Within r²SCAN+rVV10, Pd2N2F3 [#12] is found to have a cell volume V (14 atoms) of 211.5 Å³ and a volume per atom of 15.11 Å³.

3R-tungsten disulfide was studied in PBE+D3(BJ), where its conventional cell volume (hexagonal axes, Z = 3) equals 156.3 Å³.

Within r²SCAN-L, Hf5TiS6 [#189] is found to have a unit cell volume of 201.4 Å³ and a number of atoms in the cell of 12.

Within r²SCAN+rVV10, Y6RuI10 [P-1] is found to have a unit cell volume of 625.6 Å³, a number of formula units Z of 1 and a volume per atom of 36.80 Å³.

CaZnGe2N4 [I-4] was studied in r2SCAN meta-GGA, where its cell volume V equals 199.7 Å³, its number of atoms in the cell equals 16 and its volume per atom equals 12.48 Å³.

Ba7Ge(BO3)6 [#148] was studied in r2SCAN meta-GGA, where its conventional cell volume (hexagonal axes) equals 1394 Å³ and its number of atoms in the cell equals 96.

SrMgS4 [#23] was studied in r2SCAN meta-GGA, where its unit cell volume equals 266.0 Å³ and its number of formula units Z equals 2.

europium sulfide (EuS) [#225] was studied in DFT (PBEsol), where its unit cell volume (Z = 4) equals 186.5 Å³.